Computed values

Task: estimate the phonons at Γ and the response to a field (r²SCAN+rVV10) result for cinnabar (HgS) [P3121] (temperature: 900, bands: hse06, carriers: electrons, doping: 19).
Answer: AMSET input static dielectric constant ε_0 16.9 and effective polar-optical-phonon (POP) energy 18 meV

Q: What does phonons at Γ and the response to a field (r²SCAN+rVV10) give for KAlTe2 [I4/mcm]?
A: The AMSET input static dielectric constant ε_0 is 8.6 and the effective polar-optical-phonon (POP) energy is 23 meV.

Task: estimate the phonons at Γ and the response to a field (r²SCAN) result for wurtzite-derived Zn2PN3.
Answer: AMSET input static dielectric constant ε_0 10.4 and effective polar-optical-phonon (POP) energy 79 meV

Task: estimate the phonons at Γ and the response to a field (r²SCAN) result for AgAs2 [Pca21].
Answer: AMSET input static dielectric constant ε_0 16.5 and effective polar-optical-phonon (POP) energy 11 meV

Task: estimate the phonons at Γ and the response to a field (r²SCAN+rVV10) result for MgHgCd2Se4 [I-42m].
Answer: AMSET input static dielectric constant ε_0 11.1 and effective polar-optical-phonon (POP) energy 19 meV